DFT results

LiCuAl2S4 (I-4, tetragonal); DFT (LDA); lowest optical phonon frequency at Γ (imaginary shown as negative): 99.80 cm⁻¹; mean clamped-ion dielectric constant: 5.685; polarization-averaged long-wavelength refractive index: 2.384; optical anisotropy Δn (ne − no): -0.026